Computed values

- CaAlO(BO3) [Ccc2]: derived from diffusion Monte Carlo on cohesion (with LDA's fixed nodes) and from the RPA on formation and cohesion (on r2SCAN's orbitals) RPA underbinding in the cohesive energy 0.30 eV atom⁻¹
- CaSbO₂I [P2₁/m]: derived from diffusion Monte Carlo on cohesion (with LDA's fixed nodes) and from the RPA on formation and cohesion (on r2SCAN's orbitals) RPA underbinding in the cohesive energy 0.24 eV atom⁻¹